Task: estimate the r²SCAN result for Zr2TiN [P63/mmc, No. 194].
Answer: energy of formation -0.93 eV per atom

Q: What does r²SCAN give for Nd2Zn5Ge4 [Amm2, No. 38]?
A: The energy of formation is -0.37 eV per atom.

Task: estimate the RPA@r2SCAN result for NaTiAlTaO6 [R3, No. 146] (remark: doubtful: it includes the strain energy of another functional's geometry).
Answer: energy of formation -2.87 eV per atom

Task: estimate the r2SCAN+rVV10 result for C9H15NO3 [P21].
Answer: energy of formation -0.29 eV per atom

Q: What does r²SCAN give for Hg2OsO6 [P42/mnm]?
A: The energy of formation is -0.56 eV per atom.

Task: estimate the r2SCAN+rVV10 result for Nd2TeS2 [P-3m1].
Answer: energy of formation -2.19 eV per atom

Q: What does PET-OMAD-S (machine-learned potential) give for Cd4ZnSTe4 [R3m, No. 160]?
A: The energy of formation is -0.40 eV per atom.

Q: What does PET-MAD-S 1.6 (machine-learned potential) give for Ga3AlNSb3 [Pmm2, No. 25]?
A: The energy of formation is 0.03 eV per atom.

Q: What does r2SCAN+rVV10 give for Tb6CoTe2 [Pmc21, No. 26]?
A: The energy of formation is -0.77 eV per atom.

Task: estimate the SG4 result for Zn2Hg3STe4 [Cm].
Answer: energy of formation -0.22 eV per atom

Task: estimate the r²SCAN result for In2W3N6 [P63/mcm, No. 193].
Answer: energy of formation -0.34 eV per atom

Measurements on NaBF4 (Cmcm) find a formation enthalpy of -1843.5 kJ/mol (298 K).
Task: estimate the revPBE+D3 result for orthorhombic NaBF4.
Answer: energy of formation -2.90 eV per atom